DFT results

## zirconium iridium boride (ZrIr3B4) (P6_3/m), neutral vacancy on the Ir sublattice (V_Ir), Ir-rich growth conditions
DFT (r2SCAN) results
unrelaxed defect formation energy: 3.62 eV
ΔM_net: 0.0 μB

## CdI2-type HfTe2, neutral vacancy on the Hf sublattice (V_Hf), Hf-rich growth conditions
r2SCAN+rVV10 results
unrelaxed defect formation energy: 5.09 eV

## SrSiO3 (P-1), neutral vacancy on the O sublattice (V_O), 2i, frac. coords. 0.23 0.89 0.62, μ_O at the O-rich limit
DFT (r2SCAN) results
unrelaxed defect formation energy: 6.53 eV
ΔM_net: 0.0 μB

## CaAl9ZrO15(BO3) (P63/m), neutral O vacancy, site 6h at 0.55 0.4 0.25, O-rich
DFT (r2SCAN) results
unrelaxed defect formation energy: 7.23 eV
ΔM_net: 0.0 μB

## RbMo3Te3 (P63/m), neutral Te vacancy, Te-rich
r2SCAN+rVV10 results
unrelaxed defect formation energy: 2.98 eV
ΔM_net: 0.0 μB

## B6C (R-3m), neutral vacancy on the C sublattice (V_C), C-rich growth conditions
DFT (r2SCAN) results
unrelaxed defect formation energy: 1.82 eV

## strontium tin oxide (Sr9Sn3O2) (P-3m1), neutral vacancy on the Sr sublattice (V_Sr), 6i, frac. coords. 0.17 0.83 0.33, μ_Sr at the Sr-rich limit
DFT (r2SCAN) results
unrelaxed defect formation energy: 1.79 eV

## Al4CO4 (Cmc2_1), neutral vacancy on the Al sublattice (V_Al), Al-rich growth, Wyckoff site 8b at x = 0.23, y = 0.34, z = 0.79
DFT (r2SCAN) results
unrelaxed defect formation energy: 11.26 eV
ΔM_net: 1 μB

## WAl12 intermetallic (Im-3), neutral vacancy on the Al sublattice (V_Al), Al-rich growth conditions
DFT (r2SCAN) results
unrelaxed defect formation energy: 1.94 eV
ΔM_net: 0.0 μB

## titanium molybdenum nitride (Ti7MoN8) (Fm-3m), neutral vacancy on the Mo sublattice (V_Mo), Mo-rich growth conditions
DFT (r2SCAN) results
remark: Another defect let the crystal relax to a form that is 3 meV per atom lower, so the crystal may be unstable, though in a metal so small a gain may come from the sampling of k-points
unrelaxed defect formation energy: 0.26 eV
ΔM_net: 0.0 μB

## YZn3P3 (P63/mmc), neutral Y vacancy, Y-rich
DFT (r2SCAN) results
unrelaxed defect formation energy: 5.14 eV

## Zn4CdTe4S (Imm2), neutral vacancy on the Te sublattice (V_Te), Wyck. 4d, frac. coords [0, 0.1, 0.3], Te-rich regime
r2SCAN+rVV10 results
unrelaxed defect formation energy: 4.27 eV
ΔM_net: 0.0 μB

## arsenopyrite-type RuSbTe (P21/c), neutral Ru vacancy, Ru-rich
DFT (r2SCAN) results
unrelaxed defect formation energy: 2.99 eV
ΔM_net: 0.0 μB

## Al4SbAs3 (P-43m), neutral Al vacancy, Al-rich
r2SCAN+rVV10 results
unrelaxed defect formation energy: 4.34 eV

## CuAu-ordered InGaSb2 (P-4m2), neutral In vacancy, In-rich
r2SCAN+rVV10 results
unrelaxed defect formation energy: 3.09 eV

## Ga4As3N (P-43m), neutral vacancy on the N sublattice (V_N), N-rich growth conditions
DFT (r2SCAN) results
unrelaxed defect formation energy: 2.41 eV

## Sc7SiS5 (Cmcm), neutral Si vacancy, Si-rich
DFT (r2SCAN) results
unrelaxed defect formation energy: 3.07 eV

## barium chromium nitride (Ba5CrN5) (C2/m), neutral vacancy on the Cr sublattice (V_Cr), Cr-rich growth conditions
r2SCAN+rVV10 results
unrelaxed defect formation energy: 12.47 eV

## yttrium molybdenum silicide (Y2Mo3Si4) (P2_1/c), neutral vacancy on the Si sublattice (V_Si), Wyckoff position 4e at (0.41, 0.55, 0.63), Si-rich limit
DFT (r2SCAN) results
unrelaxed defect formation energy: 3.30 eV
ΔM_net: 0.0 μB

## Sr2Cu3O5 (Cmmm), neutral O vacancy, site 4j at 0 0.2 0.5, O-rich
DFT (r2SCAN) results
unrelaxed defect formation energy: 3.00 eV
ΔM_net: 0.0 μB

## Bi2WO6 (Aea2), neutral Bi vacancy, Bi-rich
DFT (r2SCAN) results
unrelaxed defect formation energy: 8.94 eV
ΔM_net: 1 μB

## holmium rhenium boride (Ho3ReB7) (Cmcm), neutral vacancy on the Re sublattice (V_Re), Re-rich growth conditions
DFT (r2SCAN) results
unrelaxed defect formation energy: 4.64 eV
net magnetic moment change without the 4f contribution: 0.9 μB

## Sr6YAlB6O18 (R-3), neutral vacancy on the O sublattice (V_O), 18f (0.03, 0.87, 0.15), under oxygen-rich growth conditions
DFT (r2SCAN) results
unrelaxed defect formation energy: 6.72 eV
ΔM_net: 0.0 μB

## Zr2Al4C5 (R-3m), neutral Al vacancy, site 6c at 0 0 0.09, Al-rich
DFT (r2SCAN) results
unrelaxed defect formation energy: 6.73 eV
ΔM_net: 0.0 μB